Computed values

## T2-MgAl₂C₂ (P3̄m1)
PET-OMat-S (machine-learned potential) results
conventional cell volume (Z = 1): 57.70 Å³
volume per atom: 11.54 Å³

## ordered In₀.₂₅Al₀.₇₅P (R3m)
CHGNet 0.3.0 (machine-learned potential) results
unit cell volume (hexagonal axes, 24 atoms): 527.3 Å³
volume per atom: 21.97 Å³

## PtCu₃Zn (C2/m)
vdW-DF-C09 results
conventional cell volume (20 atoms): 251.0 Å³

## ZnSn₇O₈ (R3)
r²SCAN+rVV10 results
unit cell volume (hexagonal axes, 48 atoms): 885.6 Å³
volume per atom: 18.45 Å³

## SiSn (Fm-3m)
r²SCAN results
cell volume: 177.2 Å³
number of formula units Z: 4

## V6CN5 (Amm2)
PET-MAD-S 1.6 (machine-learned potential) results
unit cell volume: 224.3 Å³
number of formula units Z: 2
volume per atom: 9.345 Å³

## Ta₂MoN₃ (P6̄m2)
PET-MAD-S 1.6 (machine-learned potential) results
volume of the unit cell: 63.29 Å³
number of atoms in the cell: 6

## LaLuAl₂O₆ (P3̄m1)
revTPSS results
volume of the conventional unit cell (Z = 1): 122.1 Å³

## SrCu₁₀O₆ (Pnna)
r²SCAN+U results
volume of the conventional unit cell (Z = 4): 951.3 Å³

## CaFe2HfO6 (R3)
r²SCAN+rVV10 results
remark: not the ground state
conventional cell volume (hexagonal axes, 30 atoms): 345.4 Å³
volume per atom: 11.51 Å³

## HoRu₂Si₂ (I4/mmm)
PET-OMat-S (machine-learned potential) results
volume of the unit cell (10 atoms): 166.0 Å³
volume per atom: 16.60 Å³

## CdLuNO (Pmma)
r²SCAN-L results
volume of the unit cell (8 atoms): 123.8 Å³
volume per atom: 15.47 Å³

## alpha-Zn₃P₂ (P4₂/nmc)
HSE06 results
volume of the conventional unit cell: 748.0 Å³
number of formula units Z: 8

## KNbO₃ (R3m)
HSE06 results
unit cell volume (hexagonal axes): 440.9 Å³
number of atoms in the cell: 15

## YSc₃O₆ (P6₃/m)
GGA-PBE results
volume of the conventional unit cell (Z = 2): 261.8 Å³
volume per atom: 13.09 Å³

## CoNi₅ (C2/m)
MEAM (force field) results
unit cell volume (Z = 2): 131.6 Å³

## Pt₂Au₂Zn₃ (C2/m)
r²SCAN results
unit cell volume (14 atoms): 225.4 Å³

## La₂Au₇Sb₃ (R32)
GGA-PBE results
cell volume (hexagonal axes, 36 atoms): 848.9 Å³

## PbHgO₃ (R3̄c)
r²SCAN results
unit cell volume (hexagonal axes, 30 atoms): 422.4 Å³
volume per atom: 14.08 Å³

## CsScW2O8 (P-3m1)
GGA-PBEsol results
cell volume V: 237.9 Å³
number of formula units Z: 1
volume per atom: 19.82 Å³

## LaRhPdAs2 (P4/nmm)
r²SCAN results
conventional cell volume: 191.2 Å³
number of atoms in the cell: 10
volume per atom: 19.12 Å³

## MgZn₂O₃ (Imm2)
r²SCAN+rVV10 results
unit cell volume (12 atoms): 140.4 Å³
volume per atom: 11.70 Å³

## MgO (Fm3̄m)
GGA-PBEsol results
unit cell volume (Z = 4): 74.61 Å³

## ordered In₀.₆Al₀.₄As₀.₂Sb₀.₈ (Cm)
GGA-PBE results
conventional cell volume (20 atoms): 646.0 Å³

## defect chalcopyrite CdGa2Se4 (I-4)
PET-OMAD-S (machine-learned potential) results
cell volume V: 354.0 Å³
number of formula units Z: 2
volume per atom: 25.28 Å³

## TiAu₃Zn₅ (P6₃/mcm)
r²SCAN results
cell volume V: 280.1 Å³
number of atoms in the cell: 18

## Rh₂B (Pnnm)
HSE12 results
unit-cell volume (6 atoms): 69.82 Å³

## Ga₂Te₂Se (Cm)
rVV10 results
unit-cell volume: 609.1 Å³
number of formula units Z: 4

## MgBeSn₂As₄ (I4̄)
HSE12s results
volume of the conventional unit cell: 394.8 Å³
number of atoms in the cell: 16

## orthorhombic SnF₂
PET-MAD-S 1.6 (machine-learned potential) results
cell volume: 216.3 Å³
number of formula units Z: 4

## Rb2Mn3Te4 (Ibam)
r²SCAN results
conventional cell volume: 1223 Å³
number of formula units Z: 4

## Ba₂ZrSnO₆ (P4/mmm)
AM05 results
unit-cell volume (Z = 1): 144.0 Å³